First-principles data

With r²SCAN+rVV10 shifted to the HSE06 gap, we obtain for C2H8ClN5O [P-1, #2] a static refractive index n(0) of 1.66, an electronic part of the relative permittivity (εel) of 2.76, a n(589 nm) of 1.68, a static electronic birefringence of 0.211, a birefringence at a wavelength of 589 nm of 0.225 and an Abbe coefficient of 45.

With r²SCAN+rVV10 shifted to the HSE06 gap, we obtain for Fr2Rb3H5 [C2/m] a static refractive index n(0) of 1.70, an electronic part of the relative permittivity (εel) of 2.89, a n(589 nm) of 1.76, a static electronic birefringence of 0.010, a birefringence at a wavelength of 589 nm of 0.012 and an Abbe coefficient of 15.

Calculations on FrLiO4W [I-4, #82] with r²SCAN+U shifted to the HSE06 gap yield a static refractive index n(0) of 1.67, an electronic part of the relative permittivity (εel) of 2.80, a n(589 nm) of 1.70, a static electronic birefringence of 0.001, a birefringence at a wavelength of 589 nm of 0.002 and an Abbe coefficient of 44.

Calculations on AsBiSe2Te [R3m, #160] with r²SCAN+rVV10 shifted to the HSE06 gap yield a static refractive index n(0) of 4.89, an electronic part of the relative permittivity (εel) of 23.9, a n(589 nm) of 6.80, a static electronic birefringence of 0.376, a birefringence at a wavelength of 589 nm of 1.016 and a direct absorption edge (α = 1 μm⁻¹) of 1.06 eV.

With r²SCAN shifted to the HSE06 gap, we obtain for B2O6TiZn [P21/c, #14] a static refractive index n(0) of 1.99, an electronic part of the relative permittivity (εel) of 3.97, a n(589 nm) of 2.05, a static electronic birefringence of 0.071, a birefringence at a wavelength of 589 nm of 0.087 and an Abbe coefficient of 25.

With r²SCAN shifted to the HSE06 gap, we obtain for CrCm2O6 [C2/c, #15] a static refractive index n(0) of 2.35, an electronic part of the relative permittivity (εel) of 5.52, a n(589 nm) of 2.51, a static electronic birefringence of 0.025, a birefringence at a wavelength of 589 nm of 0.037 and a direct absorption edge (α = 1 μm⁻¹) of 2.64 eV.

With r²SCAN shifted to the HSE06 gap, we obtain for Ag2CuF8Pb [P-1, #2] a static refractive index n(0) of 2.27, an electronic part of the relative permittivity (εel) of 5.15, a static electronic birefringence of 1.062, a birefringence at a wavelength of 589 nm of 4.830 and a direct absorption edge (α = 1 μm⁻¹) of 1.96 eV.

Calculations on HfPu2Rb2Se6 [C2/m, #12] with r²SCAN+rVV10 shifted to the HSE06 gap yield a static refractive index n(0) of 2.30, an electronic part of the relative permittivity (εel) of 5.29, a n(589 nm) of 2.50, a static electronic birefringence of 0.306, a birefringence at a wavelength of 589 nm of 0.503 and a direct absorption edge (α = 1 μm⁻¹) of 2.41 eV.